First-principles data

formula & symmetry & method & remark & result \\
\hline
ordered Cd0.5Zn0.5O & P3m1, trigonal & SevenNet-l3i5+D3(BJ) (machine-learned potential) & - & formation energy per atom -1.2 eV/atom \\
scheelite-type BaWO4 (101) with a Rh (001) overlayer & - & r2SCAN+rVV10 & this method failed a lab check: a work of adhesion's change between two substrates & work of interfacial separation per unit area 0.720 J m⁻²; work of adhesion (capped at twice the metal surface energy) 0.722 J m⁻²; contact angle θ 140 deg \\
Y3Al4 & Cmcm, orthorhombic & r2SCAN meta-GGA & - & PDOS(EF) of yttrium 4d orbitals per eV per atom of Y 1.03; PDOS(EF) of aluminum 3p orbitals per eV per atom of Al 0.35 \\
MnCo2Cu2Be2Ga & P4/mmm & r2SCAN meta-GGA & - & net magnetization 0.0 μ_B/atom \\